Calculated properties

We ran r²SCAN+rVV10 on LiAgIn2S4 in Pc and found that its total magnetic moment is 0.00 μB per formula unit. When Ce2O10U3 in P-1, No. 2 is calculated with r²SCAN+U, the total magnetic moment is 6.0 μB per formula unit. When NiPt in R-3m, No. 166 is calculated with rev-vdW-DF2, the total magnetic moment is 0.95 μB per formula unit. We ran DFT-r2SCAN on Ba4PtS3 in Pm-3m, No. 221 and found that its total magnetic moment is 0.00 μB per formula unit. When ClF5Np2 in Immm, No. 71 is calculated with DFT-r2SCAN, the total magnetic moment is 0.00 μB per formula unit. When magnesium metasilicate in P-1, No. 2 is calculated with DFT-r2SCAN, the total magnetic moment is 0.00 μB per formula unit. When BaCa3O10Rb4Zr2 in C2, No. 5 is calculated with DFT-r2SCAN, the total magnetic moment is 0.00 μB per formula unit. When NASICON-type Fe2Na3O12P3 in C2/c, No. 15 is calculated with r²SCAN+U, the total magnetic moment is 0.00 μB per formula unit. When Cu2LiPSe4 in I-4, No. 82 is calculated with DFT-PBEsol, the total magnetic moment is 0.00 μB per formula unit. We ran DFT-r2SCAN on InS6Y3 in R3, No. 146 and found that its total magnetic moment is 0.00 μB per formula unit. We ran DFT-PBEsol on Br6CdInV in P312, No. 149 (remark: another spin order may be lower) and found that its total magnetic moment is 2.00 μB per formula unit. When NiO6U2 in P321, No. 150 is calculated with r²SCAN+U, the total magnetic moment is 0.67 μB per formula unit. When AlHf23N12 in Pmm2 is calculated with DFT-PBEsol, the total magnetic moment is 0.00 μB per formula unit. We ran WC on GaNi6Si in P4/mmm, No. 123 and found that its total magnetic moment is 0.83 μB per formula unit. We ran r²SCAN+rVV10 on PtTe4Y5 in C2/m, No. 12 and found that its total magnetic moment is 0.53 μB per formula unit. We ran DFT-r2SCAN on BaF7Nb in Pa-3, No. 205 and found that its total magnetic moment is 0.00 μB per formula unit. We ran PBE+U on C2EuW in Pnma, No. 62 and found that its total magnetic moment is 6.94 μB per formula unit. We ran DFT-r2SCAN on InPt4Y in C2/m, No. 12 and found that its total magnetic moment is 0.00 μB per formula unit. When Ni3Pb2S2 in R-3m is calculated with DFT-r2SCAN, the total magnetic moment is 0.00 μB per formula unit. We ran DFT-r2SCAN on MoNb5Sb2 in P42/mcm, No. 132 and found that its total magnetic moment is 0.00 μB per formula unit. We ran DFT-r2SCAN on GeTi2Zn3 in P63/mmc, No. 194 and found that its total magnetic moment is 0.00 μB per formula unit. When AlBaMnNaS4 in I-4, No. 82 is calculated with DFT-HSE06, the total magnetic moment is 0.00 μB per formula unit. We ran r²SCAN+D4 on As3SeS5I in P1 and found that its total magnetic moment is 0.00 μB per formula unit. When Ca2Th3 in P-3m1 is calculated with r²SCAN+rVV10 (remark: the magnetic order is undecided), the total magnetic moment is 0.34 μB per formula unit.